Within GGA-PBEsol, ordered Hf0.5Zr0.5N (space group P-6m2) is found to have a bulk modulus of 272 GPa.